First-principles data

Q: What does DFT-r2SCAN give for OsO2 in #14?
A: The mass density is 11.53 g cm⁻³, the ΔE vs. competing phases is 15 meV atom⁻¹, the cohesive energy of the solid is 5.63 eV per atom and the D(EF) is 0.25 per eV per atom.
In the lab, OsO2 (P42/mnm) shows a density of 11.37 g/cm³ (294.55 K, brown form) and a cohesive energy of 5.47 eV per atom (heats of formation).

Task: estimate the r2SCAN result for P-doped ZnTe (10^18.8 cm⁻³) grown at 1000 °C with an anion share of 0.5.
Answer: log₁₀ of the valence-band hole concentration in cm⁻³ 18.91, log₁₀(compensating charge density/cm⁻³) 12.29, log₁₀ of the solute saturation concentration in cm⁻³ 20.16 and μ − μ_sat -0.678 eV

Task: estimate the DD-r2SCANH with spin-orbit coupling result for GeF3 in #4.
Answer: difference between the lowest direct and fundamental band gaps (E_dir − Eg) in DD-r2SCANH 0.00 eV

Task: estimate the HSEsol result for Sr2Br3 in #146.
Answer: theoretical minimum vertical gap between the valence and conduction bands 1.50 eV, mass density 3.73 g cm⁻³ and ΔE vs. competing phases 82 meV atom⁻¹